Crystal; Space group; Method; Remark; Result
AgAu2InSb2 (silver gold indium antimonide); #115; PET-OMat-S (machine-learned potential); -; "unit cell volume 147.9 Å³; number of atoms in the cell 6"
C7H8CuN4S2; P-1; r2SCAN+rVV10; -; unit cell volume (Z = 2) 469.5 Å³
MnI2 (manganese iodide); #186; r2SCAN+U; -; "unit cell volume (Z = 2) 216.7 Å³; volume per atom 36.12 Å³"
Li3HfZr2Se6 (lithium hafnium zirconium selenide); #162; GGA-PBEsol; -; "unit cell volume 231.5 Å³; number of formula units Z 1; volume per atom 19.29 Å³"
intermetallic La6InSn3; #25; HSE06; doubtful: it relaxed to a cell whose proportions differ from the given one's by over 8%; unit cell volume (Z = 1) 334.2 Å³
AlTaO4; R-3m; CHGNet 0.3.0 (machine-learned potential); -; "unit cell volume (hexagonal axes) 173.5 Å³; number of formula units Z 3"
intermetallic Pt3Ni; #47; EAM (force field); -; "unit cell volume 55.59 Å³; number of atoms in the cell 4"
In2Ga3AlP6; Cm; PET-OMAD-S (machine-learned potential); -; unit cell volume (24 atoms) 479.8 Å³